crystal; symmetry; functional; average Te nearest-neighbor distance [Å]
Ag2C2N2TeS; Pmn21; DFT (r2SCAN); 2.026